Computed values

Task: estimate the GGA-PBEsol result for tetragonal Co2WMoTi2Nb2 (P4mm, No. 99) ((1,1) superlattice).
Answer: formation energy -0.1 eV/atom